Ba-Mg compound Ba2Mg17 (space group R-3m) by r²SCAN → ħω_p (intraband, unscreened) 3.31 eV, minimum unscreened plasma energy over polarizations 3.17 eV, lowest plasmon excitation energy 10.00 eV, plasmonic quality factor −ε1/ε2 at 633 nm 1.3, αs (opaque sample) 23 %, T_lum (film thickness 10 nm) 25 %
ScRh8 (space group I4/mmm) by r²SCAN → ħω_p (intraband, unscreened) 4.33 eV, minimum unscreened plasma energy over polarizations 3.95 eV, lowest plasmon excitation energy 9.52 eV, plasmonic quality factor −ε1/ε2 at 633 nm 0.83, αs (opaque sample) 23 %, T_lum (film thickness 10 nm) 14 %
Ta-Fe-Rh compound TaFe2Rh (space group P4/mmm) by r²SCAN → ħω_p (intraband, unscreened) 4.43 eV, lowest plasmon excitation energy 15.32 eV, αs (opaque sample) 42 %, T_lum (film thickness 10 nm) 12 %, width of the hyperbolic region 0.00 eV, average interband dielectric loss factor ε″ over the 800–2500 nm band 28
Mn-Pt-Cu-Zn compound MnPtCuZn (space group F-43m) by r²SCAN → ħω_p (intraband, unscreened) 4.70 eV, lowest plasmon excitation energy 13.82 eV, plasmonic quality factor −ε1/ε2 at 633 nm 0.15, αs (opaque sample) 37 %, T_lum (film thickness 10 nm) 21 %, average interband dielectric loss factor ε″ over the 800–2500 nm band 39
Rb4Zn7As7 (rubidium zinc arsenide) (space group Cmcm) by r2SCAN+rVV10 → ħω_p (intraband, unscreened) 1.89 eV, minimum unscreened plasma energy over polarizations 0.13 eV, lowest plasmon excitation energy 11.75 eV, αs (opaque sample) 70 %, T_lum (film thickness 10 nm) 58 %, width of the hyperbolic region 0.68 eV
AuSe (space group C2/c) by r²SCAN → ħω_p (intraband, unscreened) 4.88 eV, minimum unscreened plasma energy over polarizations 2.01 eV, lowest plasmon excitation energy 11.72 eV, αs (opaque sample) 51 %, width of the hyperbolic region 1.78 eV
Pd8As2P (space group C2/m) by r²SCAN → ħω_p (intraband, unscreened) 3.80 eV, minimum unscreened plasma energy over polarizations 2.94 eV, lowest plasmon excitation energy 16.02 eV, plasmonic quality factor −ε1/ε2 at 633 nm 0.15, αs (opaque sample) 43 %, T_lum (film thickness 10 nm) 28 %
Y3RuAg2 (space group P4/mmm) by r²SCAN → ħω_p (intraband, unscreened) 4.61 eV, minimum unscreened plasma energy over polarizations 4.45 eV, lowest plasmon excitation energy 11.45 eV, plasmonic quality factor −ε1/ε2 at 633 nm 0.19, αs (opaque sample) 42 %, T_lum (film thickness 10 nm) 36 %